We ran r2SCAN meta-GGA on a-Ca70Ti30 (remark: a learned potential made the glass; the alloy has partly unmixed) and found that its Kubo-Greenwood resistivity at room temperature is 117 μΩ-cm.
When a-Ca80Al20 is calculated with r2SCAN meta-GGA (remark: a learned potential made the glass), the Kubo-Greenwood resistivity at room temperature is 121 μΩ-cm.
We ran r2SCAN meta-GGA on amorphous W64B36 (remark: a learned potential made the glass) and found that its Kubo-Greenwood resistivity at room temperature is 169 μΩ-cm.